[r²SCAN+rVV10] BaPb2MnSe4 (Cmcm): calculated band gap Eg = 1.3 eV